amorphous Hf$_{16.4}$Si$_{13.1}$Nb$_{3.3}$O$_{67.2}$ by r²SCAN+rVV10 (remark: a learned potential made the glass) => harmonic specific heat at 100 K 0.148 J/(g K), harmonic specific heat at 150 K 0.223 J/(g K), harmonic specific heat at 200 K 0.283 J/(g K), harmonic specific heat at 250 K 0.330 J/(g K), harmonic specific heat at 300 K 0.368 J/(g K), harmonic specific heat at 400 K 0.420 J/(g K)
zirconium-tungsten glass (67 at.% Zr and 33 at.% W) by r²SCAN (remark: a learned potential made the glass; some cells are partly ordered) => harmonic specific heat at 100 K 0.150 J/(g K), harmonic specific heat at 150 K 0.177 J/(g K), harmonic specific heat at 200 K 0.188 J/(g K), harmonic specific heat at 250 K 0.194 J/(g K), harmonic specific heat at 300 K 0.197 J/(g K), harmonic specific heat at 400 K 0.200 J/(g K)
amorphous In60Ga35Sn5 oxide by r²SCAN+rVV10 (remark: a learned potential made the glass) => harmonic specific heat at 100 K 0.174 J/(g K), harmonic specific heat at 150 K 0.254 J/(g K), harmonic specific heat at 200 K 0.316 J/(g K), harmonic specific heat at 250 K 0.362 J/(g K), harmonic specific heat at 300 K 0.395 J/(g K), harmonic specific heat at 400 K 0.437 J/(g K)
molybdenum-copper glass (77 at.% Mo and 23 at.% Cu) by r²SCAN (remark: a learned potential made the glass; some cells are partly ordered) => harmonic specific heat at 500 K 0.276 J/(g K), harmonic specific heat at 600 K 0.278 J/(g K)
amorphous SiB$_{0.234}$C$_{0.065}$ (ρ = 2.479 g/cm³) by r²SCAN+rVV10 (remark: a learned potential made the glass) => harmonic specific heat at 500 K 0.918 J/(g K), harmonic specific heat at 600 K 0.949 J/(g K)
amorphous W71Mg29 by r²SCAN (remark: a learned potential made the glass; the alloy has partly unmixed; some cells are partly ordered) => harmonic specific heat at 100 K 0.118 J/(g K), harmonic specific heat at 150 K 0.146 J/(g K), harmonic specific heat at 200 K 0.160 J/(g K), harmonic specific heat at 250 K 0.167 J/(g K), harmonic specific heat at 300 K 0.171 J/(g K), harmonic specific heat at 400 K 0.175 J/(g K)
amorphous Al74Sr15Zr11 oxide by r²SCAN+rVV10 (remark: a learned potential made the glass) => harmonic specific heat at 500 K 0.788 J/(g K), harmonic specific heat at 600 K 0.825 J/(g K)
amorphous Si/Al-doped SnO$_{2}$ (12 cation % Si and 8 cation % Al) by r²SCAN+rVV10 (remark: a learned potential made the glass) => harmonic specific heat at 500 K 0.488 J/(g K), harmonic specific heat at 600 K 0.508 J/(g K)
zirconium-lanthanum-boron glass (67 at.% Zr, 14 at.% La and 19 at.% B) by r²SCAN (remark: a learned potential made the glass) => harmonic specific heat at 100 K 0.193 J/(g K), harmonic specific heat at 150 K 0.232 J/(g K), harmonic specific heat at 200 K 0.254 J/(g K), harmonic specific heat at 250 K 0.268 J/(g K), harmonic specific heat at 300 K 0.276 J/(g K), harmonic specific heat at 400 K 0.286 J/(g K)
cobalt-iron-boron glass (52 at.% Co, 33 at.% Fe and 15 at.% B) by r²SCAN (remark: a learned potential made the glass) => harmonic specific heat at 500 K 0.468 J/(g K), harmonic specific heat at 600 K 0.476 J/(g K)
amorphous IGTO (Ga:Sn:In = 40:40:20) by r²SCAN+rVV10 (remark: a learned potential made the glass) => harmonic specific heat at 100 K 0.170 J/(g K), harmonic specific heat at 150 K 0.254 J/(g K), harmonic specific heat at 200 K 0.319 J/(g K), harmonic specific heat at 250 K 0.369 J/(g K), harmonic specific heat at 300 K 0.405 J/(g K), harmonic specific heat at 400 K 0.452 J/(g K)
amorphous germanium-arsenic-antimony-selenium (9 at.% Ge, 5 at.% As, 5 at.% Sb and 81 at.% Se) by r²SCAN+rVV10 (remark: a learned potential made the glass) => harmonic specific heat at 100 K 0.221 J/(g K), harmonic specific heat at 150 K 0.260 J/(g K), harmonic specific heat at 200 K 0.279 J/(g K), harmonic specific heat at 250 K 0.289 J/(g K), harmonic specific heat at 300 K 0.295 J/(g K), harmonic specific heat at 400 K 0.302 J/(g K)